* monoclinic CZSiS [#7]: r2SCAN optical dielectric constant 6.74, ε_ion 2.01, RI 2.60, refractive index anisotropy (Δn) 0.052, reflectance in the transparent region below the gap 0.197, α_e 22.5 Å³ per formula unit
* cubic InEu3O [#221]: r2SCAN+rVV10 shear modulus 26.4 GPa, Young's modulus E 67.9 GPa, Poisson ratio 0.29, theoretical density 7.81 g/cc, incompressibility K 53.1 GPa, universal anisotropy 0.22
* triclinic LiC5H3O2N4·2H2O [#1], conduction electrons: HSE06+SOC largest ratio of power factor to scattering time at 300 K 6.8 ×10¹⁰ W/(m K² s), largest ratio of power factor to scattering time at 600 K 12 ×10¹⁰ W/(m K² s), largest ratio of power factor to scattering time at 900 K 14 ×10¹⁰ W/(m K² s)
* monoclinic GaZnIrCa [#12]: r2SCAN λ at the reflectance dip 510 nm, dip reflectivity R_dip 45 %